crystal, space group, theory, computed SOC-corrected minimum direct gap [eV]
Ag2TeO4, C2/c, r2SCAN meta-GGA, 0.25